First-principles data

crystal, space group, functional, energy above hull (E_hull) [meV per atom], E_coh per atom [eV/atom], DOS at the Fermi level [per eV per atom], unrenormalized Sommerfeld coefficient γ_0 [mJ/(mol K²)], calculated density [g cm⁻³], formation energy with SOC [eV/atom]
Zr5Sb3N, P63/mcm, r²SCAN, 30, 5.59, 0.63, 13.50, 7.82, -1.048
Ta3Co, Pm-3n, r²SCAN, 95, 7.19, 0.50, 4.68, 15.45, -0.041